Simulation summary

r²SCAN gives triclinic thulium(III) sulfide [P-1, No. 2] a mass per unit volume of 5.94 g/cm^3. In the lab, Tm2S3 (phase not stated) shows a density of 6.27 g/cm³ (pycnometry).